crystal; symmetry; theory; remark; result; measured
LiNiAlO3; P3112; r2SCAN+U; -; "largest site-resolved magnetic moment 1.66 μB; saturation magnetization 0.00 T; ferromagnetic stabilization energy relative to the lowest competing magnetic order -47 meV per magnetic atom"; -
Pb5Fe2O7Cl2; I4/mmm; r2SCAN+U+rVV10; -; "largest site-resolved magnetic moment 3.79 μB; saturation magnetization 0.00 T; ferromagnetic stabilization energy relative to the lowest competing magnetic order -276 meV per magnetic atom"; -
Fe2GeO5; I41/amd, no. 141; r2SCAN+U; -; "largest site-resolved magnetic moment 4.02 μB; saturation magnetization 0.00 T; ferromagnetic stabilization energy relative to the lowest competing magnetic order -59.3 meV per magnetic atom"; -
lanthanum manganese oxide; C2/c, no. 15; r2SCAN+U; -; "largest site-resolved magnetic moment 3.46 μB; saturation magnetization 0.77 T; abs(P(E_F)) 100 %; ferromagnetic stabilization energy relative to the lowest competing magnetic order 95 meV per magnetic atom"; LaMnO3 (perovskite, Pnma): ordered moment = 3.9 μB (for Mn)
AcRh3B (actinium rhodium boride); Pm-3m, no. 221; r2SCAN+rVV10; the magnetic order is undecided; "largest site-resolved magnetic moment 0.21 μB; saturation magnetization 0.08 T; abs(P(E_F)) 45 %; ferromagnetic stabilization energy relative to the lowest competing magnetic order 3 meV per magnetic atom"; -
Cs3Co2S5; C2/m; r2SCAN meta-GGA; -; "largest site-resolved magnetic moment 2.42 μB; saturation magnetization 0.00 T; ferromagnetic stabilization energy relative to the lowest competing magnetic order -53 meV per magnetic atom"; -
intermetallic YCoNi4; P6/mmm, no. 191; r2SCAN meta-GGA; -; "largest site-resolved magnetic moment 1.90 μB; saturation magnetization 0.47 T; abs(P(E_F)) 59 %; ferromagnetic stabilization energy relative to the lowest competing magnetic order 23 meV per magnetic atom"; -
Li5MnO3 (lithium manganese oxide); C2/m, no. 12; GGA-PBE; -; "largest site-resolved magnetic moment 2.63 μB; saturation magnetization 0.00 T; abs(P(E_F)) 0.0 %; ferromagnetic stabilization energy relative to the lowest competing magnetic order -179 meV per magnetic atom"; -
Na5NiO2S; P4/mmm, no. 123; r2SCAN meta-GGA; -; "largest site-resolved magnetic moment 0.84 μB; saturation magnetization 0.00 T; ferromagnetic stabilization energy relative to the lowest competing magnetic order -2 meV per magnetic atom"; -
double perovskite LiNd2OsO6; -; r2SCAN meta-GGA; 4f moments left out; "largest site-resolved magnetic moment 1.34 μB; saturation magnetization 0.00 T; ferromagnetic stabilization energy relative to the lowest competing magnetic order -20 meV per magnetic atom"; -
Sc2FeH2; I4/mmm; r2SCAN meta-GGA; -; "largest site-resolved magnetic moment 2.75 μB; saturation magnetization 0.00 T; abs(P(E_F)) 0.0 %; ferromagnetic stabilization energy relative to the lowest competing magnetic order -29 meV per magnetic atom"; -
IrOsO4 (iridium osmium oxide); I41md, no. 109; r2SCAN meta-GGA; the magnetic order is undecided; "largest site-resolved magnetic moment 0.35 μB; saturation magnetization 0.00 T; abs(P(E_F)) 0.0 %; ferromagnetic stabilization energy relative to the lowest competing magnetic order -3 meV per magnetic atom"; -
Sr2CuO2F2; Cmce, no. 64; r2SCAN meta-GGA; -; "largest site-resolved magnetic moment 0.50 μB; saturation magnetization 0.00 T; ferromagnetic stabilization energy relative to the lowest competing magnetic order -74.1 meV per magnetic atom"; -
V5O11 (vanadium oxide); C2/m, no. 12; r2SCAN meta-GGA; the magnetic order is undecided; "largest site-resolved magnetic moment 0.80 μB; saturation magnetization 0.18 T; abs(P(E_F)) 100 %; ferromagnetic stabilization energy relative to the lowest competing magnetic order 0.0 meV per magnetic atom"; -
ZnTcF6 (zinc technetium fluoride); R-3, no. 148; r2SCAN meta-GGA; -; "largest site-resolved magnetic moment 1.74 μB; saturation magnetization 0.34 T; ferromagnetic stabilization energy relative to the lowest competing magnetic order 0.0 meV per magnetic atom"; -
Eu2GeO4; I4/mmm, no. 139; r2SCAN+rVV10; the magnetic order is undecided; "largest site-resolved magnetic moment 6.68 μB; saturation magnetization 1.83 T; abs(P(E_F)) 88 %; ferromagnetic stabilization energy relative to the lowest competing magnetic order 3 meV per magnetic atom"; -